Computed values

tetragonal Cu2InSnS4 (space group I-42m)
functional: r²SCAN
conventional cell volume: 353.1 Å³
number of formula units Z: 2

orthorhombic LaRuCo2Ga6 (space group Cmcm)
functional: GGA-PBE
cell volume V (Z = 4): 716.4 Å³

triclinic GaP3N6 (space group P-1)
functional: r²SCAN
volume of the conventional unit cell (Z = 4): 430.4 Å³

zinc-blende rhenium mononitride
functional: r²SCAN
unit-cell volume: 96.32 Å³
number of formula units Z: 4

ZrPd5Si (space group P4/mmm)
functional: r²SCAN
unit-cell volume: 109.7 Å³
number of atoms in the cell: 7

rhombohedral Al3B2P3As2 (space group R3m)
functional: r²SCAN
volume of the conventional unit cell (hexagonal axes, Z = 3): 534.6 Å³

trigonal VNb3C2P2 (space group P3m1)
functional: GGA-PBEsol
unit-cell volume (Z = 1): 101.6 Å³
volume per atom: 12.70 Å³

orthorhombic AgFePdF6 (space group Pmma)
functional: r2SCAN+U
unit-cell volume: 265.1 Å³
number of formula units Z: 2
volume per atom: 14.73 Å³

ZrNb3Cr2Mn6 (space group Cm)
functional: r²SCAN
unit cell volume: 363.1 Å³
number of formula units Z: 2
volume per atom: 15.13 Å³

cubic PoO2 (polonium dioxide) (space group Fm-3m)
functional: r2SCAN+rVV10
cell volume V: 160.8 Å³
number of formula units Z: 4
volume per atom: 13.40 Å³

BaSr2In4O9 (space group R32)
functional: r²SCAN
volume of the unit cell (hexagonal axes): 716.4 Å³
number of formula units Z: 3
volume per atom: 14.92 Å³

cubic NiIn2 (space group Fm-3m)
functional: DFT-LDA
unit cell volume (12 atoms): 221.4 Å³
volume per atom: 18.45 Å³